Calculated properties

Q: What does r²SCAN+rVV10 give for GaScMgCl6 (#163)?
A: The ΔHf is -2.02 eV per atom.

Task: estimate the DFT-HSE06 result for PuZnRbF6 (#74).
Answer: calculated minimum direct band gap 3.93 eV

Task: estimate the DFT-HSE06 result for BiSbAs2 (#26) (remark: without spin-orbit coupling).
Answer: calculated Eg 0.05 eV

Task: estimate the DFT-r2SCAN result for ordered LiGa0.5Al0.5Se2 (#82).
Answer: ΔHf -1.16 eV per atom